DFT results

MACE-MPA-0 (machine-learned potential) predicts that VTiZrN3 in Imm2, #44 has a formation energy of -1.5 eV atom⁻¹. r2SCAN+SOC gives AgAuIn2 in Fm-3m, #225 a formation energy of 0.0 eV atom⁻¹. DFT (r2SCAN) gives the 193Ir Mössbauer spectrum of Sr2PtIrO6 in C2/m an Ir Mössbauer shift δ (w.r.t. Ir metal) of 0.40 mm/s. revPBE gives Ti5BaO11 in P21/c, #14 a formation energy of -2.9 eV atom⁻¹. Stillinger-Weber (force field) gives ordered Cd0.75Hg0.25S0.5Te0.5 in P3m1, #156 (uniaxial strain ε = -1% along [0001]) (remark: without LO-TO splitting) a highest Γ-point phonon frequency of 349 cm⁻¹. DFT (r2SCAN) predicts that Pd3V2 in I4/mmm, #139 has a density of states within about 0.2 eV of the Fermi energy of 0.968 states/eV per atom. DFT (r2SCAN) gives Rh4Tb3Ge13 in Pm-3n, #223 a dNN(Rh–Ge) of 2.48 Å, a nearest-neighbour Ge–Ge distance of 2.63 Å and a dNN(Tb–Ge) of 3.12 Å. r2SCAN+U predicts that Rb2Pu3O8(SeO3)2 in P-1 has an absolute local spin moment on Pu including SOC of 1.55 μ_B and a net μ_spin (SOC) of 5.61 μB per formula unit. PET-OMAD-S (machine-learned potential) gives LiPt4Sc5 in P4/mmm, #123 (under biaxial strain of -0.8% in the (001) plane) an E_strain of 0.949 meV atom⁻¹ and a mean biaxial stress (tension positive) of -1.052 GPa. DFT (r2SCAN) gives BaNd2ZnS5 in I4/mcm (at 300 K) a lattice thermal conductivity (kL) of 1.4 W/m-K, a monoisotopic lattice thermal conductivity of 1.4 W/m-K, a phonon thermal conductivity for a grain size of 100 nm of 1.1 W/m-K, a thermal diffusivity due to phonons of 0.86 mm²/s, a CV/V of 1.64 MJ/(m³ K) and an anharmonic linewidth/frequency (heat-capacity-weighted, %) of 3.7. DFT (r2SCAN) predicts that AlTi3N2 in P63/mmc (no spin) has a mean atomic volume of 12 Å3/atom. DFT (r2SCAN) gives InBa2SbSe5 in Cmc21, #36 (remark: signs depend on the cell's orientation) a second-order nonlinear coefficient d32 of 9.00 pm/V, a second-order nonlinear coefficient d31 of -2.61 pm/V and a second-order nonlinear coefficient d33 of 2.49 pm/V. r2SCAN+rVV10 with HSE06 band edges gives the cubic ZnGa2O4(100)/orthorhombic Sr2In2O5(100) interface an Ev(film) - Ev(substrate) of -0.469 eV and an Ec(film) - Ec(substrate) of 1.65 eV. DFT (r2SCAN) predicts that Ni4VZr2As4 in Pm, #6 has a d ln M/d ln V of 3.57 and a bulk modulus (K) of 138 GPa. hybrid DFT (HSE06) predicts that the CsTa3O12Se2(0001) surface in P-3m1, #164 (terminated by half a plane of Cs over 3 O, from the bulk band edges) has a surface ionization potential of 6.4 eV. DFT (r2SCAN) gives AlIn5Nb in Pmm2, #25 a mean atomic volume of 24 Å3/atom. DFT (r2SCAN) gives Sc2ZrZn5 in I4/mmm a plasma frequency ωp of 2.75 eV, an RMS Fermi velocity of 3.13 ×10⁵ m/s, a ρ0 × λ of 23.3 ×10⁻¹⁶ Ω m², an ωp,min of 2.61 eV, a largest intraband plasma frequency of 2.82 eV and a ρ0λ along the best axis of 22.6 ×10⁻¹⁶ Ω m². DFT (r2SCAN) gives YP3O9 in P21/m, #11 an elastic modulus c11 of 129 GPa, an elastic modulus c12 of 16.2 GPa, an elastic modulus c13 of 14.5 GPa, an elastic modulus c22 of 143 GPa, an elastic modulus c23 of 57.8 GPa and an elastic modulus c33 of 82.8 GPa. HSE06 + SOC predicts that GaSrBaGeN in P21/m, #11 has a S (undoped, τ ∝ 1/DOS, 300 K) of 352 μV/K, a S (undoped, τ ∝ 1/DOS, 600 K) of 191 μV/K and a S (undoped, τ ∝ 1/DOS, 900 K) of 151 μV/K. r2SCAN with HSE06 band edges gives a Li-for-Ca substitution in Sr6CaZrB6O18 in R-3, #148 (remark: further charges may be stable) a (1+/1-) thermodynamic transition level above the valence band edge of 0.90 eV and a (1+/1-) thermodynamic transition level below the conduction band edge of 5.18 eV. DFT (r2SCAN) predicts that the As-Te pair (As_Ga–Te_As) in zinc-blende GaAs in F-43m, #216 (remark: at or just beyond a band edge in HSE06) has a (2+/1+) thermodynamic transition level above the valence band edge of -0.13 eV. DFT (r2SCAN) predicts that a neutral Sr vacancy in Ruddlesden–Popper Sr3Ti2O7 in I4/mmm (site 4e at 0 0 0.18, Sr-rich) has an unrelaxed formation energy E_f of 10.27 eV. OFR2 predicts that the (110) surface of Ta2SnO6 in C2/m (14.1 Å film) has an E_vac − E_CBM of 2.8 eV. DFT (r2SCAN) predicts that ordered Hf0.5Ti0.5Si in Pmn21, #31 has an optical reflectivity R at 450 nm of 45 %, an optical reflectivity R at 550 nm of 48 %, an optical reflectivity R at 633 nm of 51 % and an optical reflectivity R at 650 nm of 52 %. DD-RSH-CAM gives Zr on La's site in Ca2LaNbO6 in R3 (remark: further charges may be stable) a (1+/0) thermodynamic transition level above the valence band edge of 5.19 eV and a (1+/0) thermodynamic transition level below the conduction band edge of 1.50 eV. hybrid DFT (HSE06) predicts that Ca2TeO5 in C2/c has a calculated minimum direct band gap of 4.67 eV, a calculated energy gap including spin-orbit interaction of 4.48 eV and a calculated direct band gap with SOC of 4.68 eV. r2SCAN+rVV10 gives Te89Sn11 glass (remark: a learned potential made the glass) a vibrational specific heat (harmonic, T = 100 K) of 0.171 J/(g K), a vibrational specific heat (harmonic, T = 150 K) of 0.184 J/(g K), a vibrational specific heat (harmonic, T = 200 K) of 0.190 J/(g K), a vibrational specific heat (harmonic, T = 250 K) of 0.192 J/(g K), a vibrational specific heat (harmonic, T = 300 K) of 0.194 J/(g K) and a vibrational specific heat (harmonic, T = 400 K) of 0.195 J/(g K). DFT (r2SCAN) predicts that InNbF6 in R-3m has an incompressibility of 20 GPa. DFT (r2SCAN) predicts that Pd4MgSc3 in I4/mmm, #139 has a real dielectric function ε1(633 nm) of -4.7 and an imaginary part of the dielectric function at 633 nm of 4.4. r2SCAN+rVV10 gives hexagonal WC(10-10) on a monoclinic Y2SiO5(10-1) substrate (remark: this method failed a lab check: work of separation) a separation work of 0.94 J/m². DFT (r2SCAN) predicts that ScTi3Ru4 in Pmmm has an interband part of Im ε(ω) at a photon energy of 0.5 eV of 19, an interband part of Im ε(ω) at a photon energy of 0.75 eV of 15, an interband part of Im ε(ω) at a photon energy of 1 eV of 6.3, an interband part of Im ε(ω) at a photon energy of 1.25 eV of 9.4, an interband part of Im ε(ω) at a photon energy of 1.5 eV of 21 and an interband part of Im ε(ω) at a photon energy of 2 eV of 35. r2SCAN + SOC gives AgPtPd4 in Fddd, #70 a μ_orb of Pt (spins ∥ c) of 0.157 μ_B.